DFT results

With Boltzmann equation in r2SCAN, we obtain for tetragonal Cu<sub>3</sub>SbTe<sub>4</sub> [#121] a mode-averaged phonon linewidth normalized by frequency at room temperature with the r2SCAN meta-GGA of 1.5 %.